Simulation summary

## trigonal SnSi$_{11}$ in P31m, trigonal, Si$_\text{i}^{×}$, 36-atom cell, Sn-rich
HSE06 hybrid DFT results
remark: doubtful
formation enthalpy: 3.8 eV

## Fe32AsSe8S23 in Cmm2
r2SCAN meta-GGA results
total magnetic moment per atom: 0.0 μ_B/atom

## orthorhombic TiFeCoNi in Pmmm, orthorhombic
r2SCAN meta-GGA results
unscreened plasma energy of the conduction electrons: 4.17 eV
smallest principal value of unscreened ħω_p: 3.99 eV
lowest plasmon frequency: 13.35 eV
solar energy absorption of an opaque layer: 41 %
T$_{vis}$ of a 10 nm film: 10 %
spectral width of the hyperbolic regime: 0.00 eV

## tetragonal TiPt$_5$P in P4/mmm, tetragonal
r2SCAN+rVV10 results
cell volume per atom: 15 A^3/atom

## triclinic Tl$_5$YBr$_8$ in P1, triclinic
r2SCAN+rVV10 results
ΔH$_f$: -1.3 eV per atom

## wurtzite GaN in P6$_3$mc, hexagonal, C$_\text{N}$–Zn$_\text{Ga}$ complex
HSE06 hybrid DFT results
binding energy (Fermi energy at mid-gap, positive means attraction): -0.35 eV
binding energy (Fermi energy at the conduction band edge, positive means attraction): -0.85 eV
binding energy (neutral defects, positive means attraction): 0.80 eV

## tetragonal TaPd$_6$Al in P4/mmm, tetragonal, +1% uniaxial strain along [001]
PET-OMat-S (machine-learned potential) results
cell volume per atom: 15 A^3/atom

## monoclinic La$_6$Ge$_2$PSe$_3$ in C2/m, monoclinic
r2SCAN+rVV10 results
remark: metallic, and in good metals electrons carry most of the heat
B/G ratio: 1.68
longitudinal acoustic velocity: 4.55 km s⁻¹
transverse sound velocity: 2.62 km s⁻¹
mean acoustic wave velocity: 2.91 km s⁻¹
Debye temperature: 281 K
κ$_L$,min: 0.58 W m-1 K-1